formula, space group, theory, remark, total magnetic moment per formula unit [μB]
orthorhombic Pb4Cr2O7, Cmce, r²SCAN, -, 0.00
monoclinic InSn2Br5, P21/c, r2SCAN+rVV10, -, 0.00
rhombohedral Li2BaBi4O12, R-3, r2SCAN+rVV10, -, 0.00
tetragonal CrNb2N3, I4/mmm, LDA, not the ground state, 2.55